Computed values

r²SCAN+D3(BJ) predicts that HfI6Rb2 in #148 (remark: without LO-TO splitting) has a highest optical phonon frequency at Γ of 153 1/cm. r²SCAN+rVV10 predicts that MoS10Ta4 in #8 has a stiffness coefficient c46 of 23.2 GPa. r²SCAN+rVV10 predicts that CeCs2Se4Tl in #10 has a net magnetic moment μ of 0.00 μB per atom. r²SCAN with HSE06 band edges predicts that La vacancy in LaTa3O9 in C2/m has a number of unpaired electrons in the +1 charge state of 0.00, a number of unpaired electrons in the -1 charge state of 0.00, a number of unpaired electrons in the -2 charge state of 1 and a number of unpaired electrons in the -3 charge state of 0.00. r²SCAN+rVV10 gives CsCuNd2Se4 in #63 a Pugh ratio (K/G) of 1.87, a longitudinal sound velocity vL of 3.78 km/s, a shear wave velocity of 2.11 km/s, an average sound speed v_avg of 2.35 km/s, a θ_Debye of 229 K and a minimum lattice contribution to the thermal conductivity of 0.48 W/(m K). HSE06 predicts that Cu2GaZr (110) in #225 (4.3 Å slab) has an electronic density of states near the Fermi level (within about 0.2 eV) of 0.585 states/eV per atom. r²SCAN+rVV10 predicts that a substitutionally disordered alloy of Sb0.429Bi3.571GeTe7 in #164 has a volume per atom of 33.4 Å³/atom. r²SCAN+rVV10 predicts that Nd2Rb3S6Tb in #12 (remark: 4f levels left out) has an energy above the hull (EAH) of 3 meV per atom and a volumetric mass density of 4.36 g/cc. TM gives Hf2S5Se3Ti2 in #6 (remark: doubtful: it includes the strain energy of another functional's geometry) a formation energy per atom of -1.43 eV/atom. r2SCAN gives Ag3S8SnY3 in #166 a bandgap pressure coefficient αP of -44.1 meV/GPa, a theoretical V(dE_g/dV) of 2.62 eV, a theoretical direct band gap deformation potential ∂Eg,dir/∂ln V of 2.74 eV and a bulk modulus (K) of 59.4 GPa. r²SCAN+rVV10 gives CdGe2SnTe4 in #123 a modulus of rigidity of 34 GPa and an E of 85 GPa. r2SCAN gives PbFCl-type CaHCl in P4/nmm (at 600 K) a lattice heat conductivity of 2.4 W/(m K), a κL (isotopically pure) of 2.5 W/(m K), a κ_lat (grain size 100 nm) of 2.3 W/(m K), a lattice thermal diffusivity of 1.1 mm²/s, a volumetric heat capacity at constant volume of 2.18 MJ/(m³ K) and a mode-heat-capacity-weighted average anharmonic linewidth as a percentage of frequency of 6.3. HSE06 predicts that Mn4Nb5W (101) in #123 (12.0 Å slab) (remark: doubtful: it includes the strain energy of another functional's geometry) has a specific surface energy of 1.91 J/m². r²SCAN+rVV10 predicts that AgAlSe4Zn2 (110) in #82 has a specific surface energy of 0.74 J/m². GW (G0W0 from r²SCAN) predicts that YCoO3 in Pnma has a theoretical min. direct gap of 1.59 eV, a VBM quasiparticle weight Z of 0.64, a Z factor at the conduction band edge of 0.66, a theoretical Eg^SOC of 1.59 eV and a theoretical lowest direct bandgap including spin-orbit interaction of 1.59 eV. r2SCAN gives a-FeNbSiB (atomic ratio Fe:Nb:Si:B = 76:2:13:9) (remark: a learned potential made the glass) a constant-volume specific heat (harmonic approximation, 500 K) of 0.484 kJ/(kg K) and a constant-volume specific heat (harmonic approximation, 600 K) of 0.491 kJ/(kg K).